{"formula": "intermetallic CaPd5Ga2", "sg": "No. 71", "xc": "DFT-r2SCAN", "states at the Fermi level per eV per atom of its element (Ca 3d)": 0.17, "states at the Fermi level per eV per atom of its element (Pd 4d)": 0.15, "states at the Fermi level per eV per atom of its element (Ga 4s)": 0.075, "states at the Fermi level per eV per atom of its element (Ga 4p)": 0.31}
{"formula": "strontium aluminum oxide Sr3Al4O9", "sg": "No. 2", "case": "(100) surface, outermost layer O, subsurface Sr", "xc": "DFT-r2SCAN", "filled surface states above valence top [eV]": 0.31, "empty surface states below conduction bottom [eV]": 0.37, "tensile surface stress averaged over directions [N/m]": 0.5}
{"formula": "AsTe", "sg": "Fm-3m", "xc": "r2SCAN+rVV10", "permittivity at 633 nm (ε1)": -39, "permittivity at 633 nm (ε2)": 6.6}
{"formula": "Ca2RuSbO6", "sg": "P21/c", "case": "at 300 K", "xc": "DFT-r2SCAN", "lattice thermal conductivity within one 100 nm grain (a) [W/(m K)]": 4.6, "lattice thermal conductivity within one 100 nm grain (b) [W/(m K)]": 4.7, "lattice thermal conductivity within one 100 nm grain (c) [W/(m K)]": 4.3}
{"formula": "intermetallic Nb2CoAl3", "sg": "No. 194", "xc": "DFT-r2SCAN", "unscreened plasma energy of free electrons [eV]": 2.35, "lowest plasmon [eV]": 18.74, "sunlight absorbed by an opaque piece [%]": 43, "daylight through a 10 nm film [%]": 21, "width of hyperbolic range [eV]": 0.00, "mean interband ε2 from 800 to 2500 nm": 42}
{"formula": "HgB4O7", "sg": "Pmn21", "xc": "DFT-r2SCAN", "highest phonon frequency [cm-1]": 1310, "highest longitudinal phonon frequency at gamma [cm-1]": 1310, "mean phonon frequency [cm-1]": 636, "Debye temperature of the mean phonon frequency [K]": 1221, "widest phonon gap [cm-1]": 0, "zero point energy [meV/atom]": 118.3}
{"formula": "Sc3Rh2Pt", "sg": "P4/mmm", "case": "-3% biaxial strain in the (001) plane, other dimensions held", "xc": "DFT-HSE06", "remark": "doubtful: the k-mesh, or the interpolation on it, may be too coarse", "density of states within about 0.2 eV of the Fermi level [states/eV per atom]": 0.358, "energy relative to the unstrained cell [meV/atom]": 37.32, "mean in-plane stress, positive in tension [GPa]": -12.48}
{"formula": "Ti2TaIr", "sg": "Ama2", "xc": "LAK", "density of states within about 0.2 eV of the Fermi level [states/eV per atom]": 0.860}
{"formula": "yttrium gold antimonide Y3Au3Sb4", "sg": "No. 220", "case": "(100) surface, outermost layer YAu, subsurface 2 Sb, from the bulk band edges", "xc": "DFT-HSE06", "surface electron affinity [eV]": 4.10}
{"formula": "strontium zinc platinum oxide Sr3ZnPtO6", "sg": "No. 167", "case": "substitutional N on the O site", "xc": "r2SCAN with HSE06 band edges", "zero phonon line (electron capture at charge 0) [eV]": 2.54, "relaxation energy (electron capture at charge 0) [eV]": 0.75, "mean phonon energy (electron capture at charge 0) [meV]": 54, "lower bound on the Huang Rhys factor (electron capture at charge 0)": 13.8, "emission peak if radiative (electron capture at charge 0) [eV]": 1.79}
{"formula": "AgO8P2Pd2", "sg": "No. 70", "case": "at 600 K", "xc": "DFT-r2SCAN", "lattice thermal conductivity (a) [W/(m K)]": 3.6, "lattice thermal conductivity (b) [W/(m K)]": 1.9, "lattice thermal conductivity (c) [W/(m K)]": 2.6}
{"formula": "ordered HfGe0.5Si0.5O4", "sg": "No. 82", "case": "+1% biaxial strain in the (001) plane", "xc": "DFT-r2SCAN", "strain normal to the (001) plane [%]": -0.823}
{"formula": "Cs2Sn(IO3)6", "sg": "R-3", "case": "at 600 K", "xc": "DFT-r2SCAN", "lattice thermal conductivity [W/(m K)]": 0.75, "isotopically pure lattice thermal conductivity [W/(m K)]": 0.75, "lattice thermal conductivity in 100 nm grains [W/(m K)]": 0.71, "lattice thermal diffusivity [mm²/s]": 0.34, "isochoric heat capacity [MJ/(m³ K)]": 2.20, "heat capacity weighted anharmonic linewidth percent of frequency": 7.8}
{"formula": "Sr2Cu3Zn", "sg": "Fmmm", "xc": "DFT-r2SCAN", "colour CIELAB (L*)": 82, "colour CIELAB (a*)": -2, "colour CIELAB (b*)": 8, "colour CIELAB (C*)": 8}
{"formula": "ordered Ga0.75Al0.25N", "sg": "No. 121", "case": "-1.5% uniaxial strain along [001]", "xc": "DFT-PBEsol", "lowest optical phonon at the zone centre (negative if imaginary) [cm⁻¹]": 203.7}
{"formula": "Zr2CoCu", "sg": "P21/m", "xc": "DFT-r2SCAN", "net moment [μB per atom]": 0.00}